Computed values

Compound; Symmetry; System; Method; Formation energy [eV per atom]; expt.
BaIn2Te4; I-4; -; r2SCAN+rVV10; -0.90; -
AsCl₅Mn₄; P31m; -; r2SCAN+U; -1.20; -
IrMn₂Pt; P4/mmm; -; r²SCAN; -0.59; -
Li4CaSn4Te7; P3m1; -; r2SCAN+rVV10; -0.81; -
NaTl4O2I; P-1; -; r2SCAN+rVV10; -0.80; -
CaSO4; I41/amd; -; r²SCAN; -2.38; CaSO4 (Cmcm): formation enthalpy = -1432.7 kJ/mol (298 K)
MoPo2Te2; P-6m2; -; r2SCAN+rVV10; -0.06; -
HfLuO₆Sb; P321; -; r2SCANh; -2.98; -
Ga₂Se₂Te; I4₁md; -; r2SCAN+rVV10; -0.60; -
CaBeF₄ (calcium tetrafluoroberyllate); I4₁/amd; -; r²SCAN; -3.91; -
CaCuGa; Imm2; -; r²SCAN; -0.39; -
Zn(N₃)₂ (zinc diazide); I4̄2d; -; r²SCAN; 0.44; Zn(N3)2 (phase not stated): formation enthalpy = 52 kcal/mol (298.15 K)
Cs₂S (caesium sulphide); Fm3̄m; non-spin-polarized; r2SCAN+rVV10; -1.26; Cs2S (Pnma): formation enthalpy = -359.8 kJ/mol, or -1.243 eV/atom (single crystal, 298 K)
MnS₂ (manganese disulphide); P3̄m1; -; r2SCAN+rVV10; -0.80; MnS2 (Pa-3): formation enthalpy = -223.9 kJ/mol (298 K)
Cu₂Pt₄Rh₃; P3̄m1; -; GGA-PBEsol; -0.05; -
Tl₂S (dithallium sulfide); P31m; -; rev-vdW-DF2; -0.36; Tl2S (R-3): formation enthalpy = -0.335 eV/atom (298 K)
MoSi2-type HfPd₂; -; -; r²SCAN; -0.83; -
CuNSr; P6̄m2; -; r²SCAN; -0.15; -
Pb5Ta4O15; R-3m; -; HSE; -2.14; -
ordered Cs₀.₅Rb₀.₅SnBi; P6̄m2; -; r2SCAN+rVV10; -0.36; -
AgKS₂Zn; Cmme; -; r2SCAN+rVV10; -0.85; -
Cs₂S₂O₇ (caesium pyrosulfate); C2; -; r²SCAN; -1.79; -
LiMgRhAl; F-43m; -; r²SCAN; -0.56; -
Cr₅K₄O₁₀; R3̄m; -; r²SCAN; -2.12; -